formula; symmetry; case; functional; remark; result
Sr6CaHfB6O18; R-3; substitutional nitrogen impurity at the oxygen site (N_O), frac. coords [0.04, 0.16, 0.38], Wyckoff symbol 18f; r²SCAN with HSE06 band edges; -; "E_ZPL (electron capture, initial charge 0) 4.11 eV; structural relaxation energy after a defect of charge 0 captures an electron 1.32 eV; average vibrational quantum for electron capture by a centre of charge 0 78 meV; lower-bound Huang-Rhys factor for capture of an electron by the defect with charge 0 17.0; luminescence band maximum for radiative capture of an electron by the defect with charge 0 2.79 eV"
Mg3CdTe4; P-43m; Li on Cd's site; r²SCAN+rVV10 with HSE06 band edges; further charges may be stable; "E_ZPL (electron capture, initial charge 0) 2.17 eV; structural relaxation energy after a defect of charge 0 captures an electron 0.56 eV; average vibrational quantum for electron capture by a centre of charge 0 23 meV; lower-bound Huang-Rhys factor for capture of an electron by the defect with charge 0 24.9; classical barrier for nonradiative electron capture in the 0 charge state 1.14 eV; luminescence band maximum for radiative capture of an electron by the defect with charge 0 1.60 eV"
Si2ON2; Cmc21; substitutional chlorine impurity at the nitrogen site (Cl_N); r²SCAN with HSE06 band edges; -; "0–0 transition energy for hole capture starting from charge state -1 4.09 eV; emission FWHM at 300 K for hole capture in charge state -1 0.75 eV"
ThNBr; P4/nmm; thorium self-interstitial (Th_i); r²SCAN+rVV10 with HSE06 band edges; -; "E_ZPL (electron capture, initial charge +4) 2.34 eV; structural relaxation energy after a defect of charge +4 captures an electron 0.45 eV; average vibrational quantum for electron capture by a centre of charge +4 44 meV; lower-bound Huang-Rhys factor for capture of an electron by the defect with charge +4 10.1; classical barrier for nonradiative electron capture in the +4 charge state 2.00 eV; luminescence band maximum for radiative capture of an electron by the defect with charge +4 1.89 eV"
LaNbO4; I41/a; N on O's site; r²SCAN with HSE06 band edges; further charges may be stable; "E_ZPL (electron capture, initial charge 0) 3.67 eV; structural relaxation energy after a defect of charge 0 captures an electron 1.12 eV; average vibrational quantum for electron capture by a centre of charge 0 57 meV; lower-bound Huang-Rhys factor for capture of an electron by the defect with charge 0 19.6; classical barrier for nonradiative electron capture in the 0 charge state 1.45 eV; luminescence band maximum for radiative capture of an electron by the defect with charge 0 2.55 eV"
marcasite FeS2; -; hydrogen interstitial defect (H_i); r²SCAN with HSE06 band edges; -; "0–0 transition energy for hole capture starting from charge state -1 1.18 eV; Franck–Condon relaxation energy on hole trapping by the -1 charge state 0.12 eV; emission peak energy for radiative hole capture in charge state -1 1.07 eV; emission FWHM at 300 K for hole capture in charge state -1 0.20 eV"
ZnCd2S3; Imm2; sulfur-on-zinc antisite (S_Zn); r²SCAN with HSE06 band edges; -; "E_ZPL (electron capture, initial charge +1) 1.48 eV; structural relaxation energy after a defect of charge +1 captures an electron 0.64 eV; average vibrational quantum for electron capture by a centre of charge +1 21 meV; lower-bound Huang-Rhys factor for capture of an electron by the defect with charge +1 30.6; classical barrier for nonradiative electron capture in the +1 charge state 0.27 eV; luminescence band maximum for radiative capture of an electron by the defect with charge +1 0.84 eV"
AlZnSbTe; R3m; missing tellurium atom (v_Te); r²SCAN+rVV10 with HSE06 band edges; further charges may be stable; "0–0 transition energy for hole capture starting from charge state -2 1.04 eV; Franck–Condon relaxation energy on hole trapping by the -2 charge state 0.21 eV; average phonon energy for hole capture in charge state -2 19 meV; Huang–Rhys factor S (lower bound, hole capture, q = -2) 10.9; classical hole capture barrier from the configuration coordinate diagram (initial charge -2) 0.83 eV; emission peak energy for radiative hole capture in charge state -2 0.83 eV"
C10Cl8; P21/c; substitutional selenium impurity at the chlorine site (Se_Cl), reduced coordinates (0.47, 0.5, 0.16), position 4e; r²SCAN+rVV10 with HSE06 band edges; -; "0–0 transition energy for hole capture starting from charge state -1 1.76 eV; Franck–Condon relaxation energy on hole trapping by the -1 charge state 0.07 eV; emission peak energy for radiative hole capture in charge state -1 1.70 eV; emission FWHM at 300 K for hole capture in charge state -1 0.14 eV"
triclinic Mg2B2O5; -; substitutional promethium impurity at the magnesium site (Pm_Mg), on the 2i (0.23, 0.21, 0.35) site; r²SCAN with HSE06 band edges; -; "0–0 transition energy for hole capture starting from charge state 0 5.48 eV; Franck–Condon relaxation energy on hole trapping by the 0 charge state 1.75 eV; average phonon energy for hole capture in charge state 0 98 meV; Huang–Rhys factor S (lower bound, hole capture, q = 0) 17.9; classical hole capture barrier from the configuration coordinate diagram (initial charge 0) 1.99 eV; emission peak energy for radiative hole capture in charge state 0 3.73 eV"
arsenopyrite-type RuSbS; -; missing ruthenium atom (v_Ru); r²SCAN with HSE06 band edges; further charges may be stable; "0–0 transition energy for hole capture starting from charge state -1 0.89 eV; Franck–Condon relaxation energy on hole trapping by the -1 charge state 0.13 eV; average phonon energy for hole capture in charge state -1 28 meV; Huang–Rhys factor S (lower bound, hole capture, q = -1) 4.5; classical hole capture barrier from the configuration coordinate diagram (initial charge -1) 1.18 eV; emission peak energy for radiative hole capture in charge state -1 0.77 eV"
cubic Sc2O3; -; boron interstitial defect (B_i); r²SCAN with HSE06 band edges; further charges may be stable; "0–0 transition energy for hole capture starting from charge state +1 3.73 eV; Franck–Condon relaxation energy on hole trapping by the +1 charge state 2.00 eV; average phonon energy for hole capture in charge state +1 65 meV; classical hole capture barrier from the configuration coordinate diagram (initial charge +1) 0.38 eV; emission peak energy for radiative hole capture in charge state +1 1.73 eV; emission FWHM at 300 K for hole capture in charge state +1 0.92 eV"